According to r2SCAN, Au14InSn in P4/mmm has a 5d orbital population per Au atom (occupied states) of 9.7, an occupied Au 5d band centre relative to EF of -4.49 eV, a 5s orbital population per In atom (occupied states) of 1.4, an occupied In 5s band centre relative to EF of -6.33 eV, a 5p orbital population per In atom (occupied states) of 2.4 and an occupied In 5p band centre relative to EF of -4.40 eV.